Computed values

Within r2SCAN0, tetragonal Ca₂Cs₃Br₄Cl₃ [I4/mmm] is found to have a volume of the unit cell of 905.3 Å³, a number of formula units Z of 2 and a volume per atom of 37.72 Å³.
hexagonal Sn₂CuAg [P6̄m2] was studied in PBEsol, where its volume of the unit cell equals 162.4 Å³ and its number of atoms in the cell equals 8.